Simulation summary

formula; space group; functional; result
MoSi2-type Au2Al; I4/mmm; r2SCAN; "gold 5d occupation number per atom 9.6; band center ε_5d − E_F of occupied Au states -5.27 eV; aluminum 3p occupation number per atom 2.4; band center ε_3p − E_F of occupied Al states -4.77 eV"
RbYO2; R-3m; r2SCAN; "rubidium 4p occupation number per atom 5.9; occupied Rb 4p band center relative to the valence band maximum -9.94 eV; yttrium 4d occupation number per atom 1.2; occupied Y 4d band center relative to the valence band maximum -1.51 eV; oxygen 2p occupation number per atom 5.1; occupied O 2p band center relative to the valence band maximum -1.00 eV"
gallium oxide; P6_3/mmc; r2SCAN; "gallium 4s occupation number per atom 0.5; occupied Ga 4s band center relative to the valence band maximum -5.56 eV; gallium 4p occupation number per atom 0.7; occupied Ga 4p band center relative to the valence band maximum -3.42 eV; oxygen 2p occupation number per atom 4.9; occupied O 2p band center relative to the valence band maximum -2.41 eV"
TiP3TeO12; R3c; r2SCAN; "titanium 3d occupation number per atom 1.9; band center ε_3d − E_F of occupied Ti states -5.72 eV; phosphorus 3p occupation number per atom 1.0; band center ε_3p − E_F of occupied P states -6.95 eV; tellurium 5s occupation number per atom 1.3; band center ε_5s − E_F of occupied Te states -9.89 eV"
BaBiGaO4; P2_1/m; r2SCAN; "gallium 4s occupation number per atom 0.5; occupied Ga 4s band center relative to the valence band maximum -5.04 eV; gallium 4p occupation number per atom 0.8; occupied Ga 4p band center relative to the valence band maximum -3.01 eV; oxygen 2p occupation number per atom 5.1; occupied O 2p band center relative to the valence band maximum -1.82 eV"
C15H17ClO; P2_1; r2SCAN+rVV10; "chlorine 3p occupation number per atom 5.1; occupied Cl 3p band center relative to the valence band maximum -3.21 eV"
AgCuP2S6; C2/c; r2SCAN; "silver 4d occupation number per atom 9.8; occupied Ag 4d band center relative to the valence band maximum -3.31 eV; copper 3d occupation number per atom 9.8; occupied Cu 3d band center relative to the valence band maximum -1.43 eV; phosphorus 3p occupation number per atom 2.8; sulfur 3p occupation number per atom 4.5"
Mn2Co2RhIrAl2; P-4m2; r2SCAN; "iridium 5d occupation number per atom 8.2; band center ε_5d − E_F of occupied Ir states -3.22 eV; aluminum 3p occupation number per atom 2.5; band center ε_3p − E_F of occupied Al states -3.62 eV"
CeEu2TaO6; P2_1/c; r2SCAN+U; "europium 4f occupation number per atom 6.9; occupied Eu 4f band center relative to the valence band maximum -0.13 eV; tantalum 5d occupation number per atom 2.3; occupied Ta 5d band center relative to the valence band maximum -6.85 eV; oxygen 2p occupation number per atom 4.8; occupied O 2p band center relative to the valence band maximum -5.40 eV"
BaPtSeO6; P312; r2SCAN; "barium 5p occupation number per atom 5.9; occupied Ba 5p band center relative to the valence band maximum -10.91 eV; platinum 5d occupation number per atom 7.6; occupied Pt 5d band center relative to the valence band maximum -3.51 eV; selenium 4p occupation number per atom 1.5; occupied Se 4p band center relative to the valence band maximum -6.82 eV"
FrBa2Zn2F9; R3m; r2SCAN; "barium 5p occupation number per atom 6.0; occupied Ba 5p band center relative to the valence band maximum -9.78 eV; zinc 3d occupation number per atom 10; occupied Zn 3d band center relative to the valence band maximum -2.98 eV; fluorine 2p occupation number per atom 5.8; occupied F 2p band center relative to the valence band maximum -2.10 eV"
C16H9CrMnO7; P-1; r2SCAN+rVV10; "chromium 3d occupation number per atom 5.2; occupied Cr 3d band center relative to the valence band maximum -1.38 eV; manganese 3d occupation number per atom 6.0; occupied Mn 3d band center relative to the valence band maximum -2.27 eV; hydrogen 1s occupation number per atom 0.7; occupied H 1s band center relative to the valence band maximum -6.65 eV"
ScZrRuPd; F-43m; r2SCAN; "scandium 3d occupation number per atom 1.7; band center ε_3d − E_F of occupied Sc states -2.54 eV; zirconium 4d occupation number per atom 2.9; band center ε_4d − E_F of occupied Zr states -2.78 eV; ruthenium 4d occupation number per atom 7.5; band center ε_4d − E_F of occupied Ru states -2.39 eV"
Li3Sn2; P21/m; r2SCAN; "tin 5s occupation number per atom 1.5; band center ε_5s − E_F of occupied Sn states -7.22 eV; tin 5p occupation number per atom 3.2; band center ε_5p − E_F of occupied Sn states -2.40 eV"
CaMnF4; C2/c; r2SCAN+U; "manganese 3d occupation number per atom 5.1; occupied Mn 3d band center relative to the valence band maximum -1.71 eV; fluorine 2p occupation number per atom 5.8; occupied F 2p band center relative to the valence band maximum -4.02 eV"
CoPt3Sb8; R-3; r2SCAN; "cobalt 3d occupation number per atom 8.0; band center ε_3d − E_F of occupied Co states -1.37 eV; platinum 5d occupation number per atom 9.0; band center ε_5d − E_F of occupied Pt states -3.69 eV; antimony 5s occupation number per atom 1.7; band center ε_5s − E_F of occupied Sb states -9.16 eV"
KAgMnBr5; C2/c; r2SCAN+U+rVV10; "bromine 4p occupation number per atom 5.5; band center ε_4p − E_F of occupied Br states -1.95 eV"
YIrIn; P-62m; r2SCAN; "indium 5p occupation number per atom 2.1; band center ε_5p − E_F of occupied In states -2.97 eV"
Y2Ru3Si5; Ibam; r2SCAN; "yttrium 4d occupation number per atom 2.2; band center ε_4d − E_F of occupied Y states -2.92 eV; ruthenium 4d occupation number per atom 7.6; band center ε_4d − E_F of occupied Ru states -2.82 eV; silicon 3p occupation number per atom 2.7; band center ε_3p − E_F of occupied Si states -3.93 eV"
Sc3Co2Ga7; P2/m; r2SCAN; "gallium 4p occupation number per atom 2.3; band center ε_4p − E_F of occupied Ga states -3.22 eV"
Ce(SO4)2·4H2O; Fddd; r2SCAN+rVV10; "cerium 5d occupation number per atom 1.4; occupied Ce 5d band center relative to the valence band maximum -4.27 eV; cerium 4f occupation number per atom 0.8; occupied Ce 4f band center relative to the valence band maximum -1.70 eV; hydrogen 1s occupation number per atom 0.4; occupied H 1s band center relative to the valence band maximum -6.70 eV"
LaPtAuCd2; I4mm; r2SCAN; "gold 5d occupation number per atom 9.7; band center ε_5d − E_F of occupied Au states -4.84 eV; cadmium 4d occupation number per atom 10; band center ε_4d − E_F of occupied Cd states -9.25 eV"
SrAg3In4; P4/mmm; r2SCAN; "silver 4d occupation number per atom 9.8; band center ε_4d − E_F of occupied Ag states -5.21 eV; indium 5s occupation number per atom 1.3; band center ε_5s − E_F of occupied In states -5.36 eV; indium 5p occupation number per atom 2.2; band center ε_5p − E_F of occupied In states -2.93 eV"
La4SnBiN; Cmcm; r2SCAN+rVV10; "tin 5p occupation number per atom 3.1; band center ε_5p − E_F of occupied Sn states -1.66 eV; bismuth 6s occupation number per atom 1.6; band center ε_6s − E_F of occupied Bi states -11.00 eV; bismuth 6p occupation number per atom 3.7; band center ε_6p − E_F of occupied Bi states -2.55 eV"